Simulation summary

Compound & Space group & Theory & Result \\
\hline
Y$_2$MnSi$_2$ & C2/m, monoclinic & DFT-r2SCAN & elastic constant C$_{44}$ 79.7 GPa; elastic constant C$_{55}$ 65.1 GPa; elastic constant C$_{66}$ 84.2 GPa; elastic constant C$_{15}$ -9.7 GPa; elastic constant C$_{25}$ -1.2 GPa; elastic constant C$_{35}$ 0.9 GPa \\
Ta$_7$Mo$_5$ & Cmmm, orthorhombic & DFT-r2SCAN & elastic constant C$_{44}$ 63.1 GPa; elastic constant C$_{55}$ 69.0 GPa; elastic constant C$_{66}$ 62.6 GPa \\
HfTa2 & P63/mmc & DFT-r2SCAN & elastic constant C$_{11}$ 207 GPa; elastic constant C$_{12}$ 150 GPa; elastic constant C$_{13}$ 129 GPa; elastic constant C$_{33}$ 236 GPa; elastic constant C$_{44}$ 25.5 GPa \\
Y$_4$Ni$_2$InSi$_4$ & C2/m, monoclinic & DFT-r2SCAN & elastic constant C$_{46}$ 8.1 GPa \\
BaB$_2$S$_4$ & Cc, monoclinic & DFT-r2SCAN & elastic constant C$_{44}$ 23.6 GPa; elastic constant C$_{55}$ 22.6 GPa; elastic constant C$_{66}$ 17.9 GPa; elastic constant C$_{15}$ -10.9 GPa; elastic constant C$_{25}$ -3.4 GPa; elastic constant C$_{35}$ -28.3 GPa \\
GeF$_2$ (germanium difluoride) & P2$_1$2$_1$2$_1$, orthorhombic & r²SCAN+rVV10 & elastic constant C$_{44}$ 15.3 GPa; elastic constant C$_{55}$ 8.7 GPa; elastic constant C$_{66}$ 17.0 GPa \\
C14H14Cu2I2N4 & C2/c & r²SCAN+rVV10 & elastic constant C$_{46}$ -2.1 GPa \\
La$_2$GaSn$_2$ & C2/m, monoclinic & DFT-r2SCAN & elastic constant C$_{46}$ 3.2 GPa \\
C$_{12}$H$_{12}$N$_4$NiO$_4$ & Fddd, orthorhombic & r²SCAN+rVV10 & elastic constant C$_{11}$ 65.0 GPa; elastic constant C$_{12}$ 14.8 GPa; elastic constant C$_{13}$ 11.1 GPa; elastic constant C$_{22}$ 30.6 GPa; elastic constant C$_{23}$ 18.9 GPa; elastic constant C$_{33}$ 36.0 GPa \\
SrCaPt$_2$Ga$_4$ & Amm2, orthorhombic & DFT-r2SCAN & elastic constant C$_{11}$ 94.4 GPa; elastic constant C$_{12}$ 76.2 GPa; elastic constant C$_{13}$ 30.1 GPa; elastic constant C$_{22}$ 148 GPa; elastic constant C$_{23}$ 44.1 GPa; elastic constant C$_{33}$ 80.4 GPa \\
Na6HgCl8 & Fm-3m & DFT-r2SCAN & elastic constant C$_{11}$ 45.7 GPa; elastic constant C$_{12}$ 11.3 GPa; elastic constant C$_{44}$ 11.3 GPa \\
MgTi$_4$Ru$_5$ & P4/mmm, tetragonal & DFT-r2SCAN & elastic constant C$_{11}$ 397 GPa; elastic constant C$_{12}$ 115 GPa; elastic constant C$_{13}$ 103 GPa; elastic constant C$_{33}$ 322 GPa; elastic constant C$_{44}$ 77.9 GPa; elastic constant C$_{66}$ 89.9 GPa \\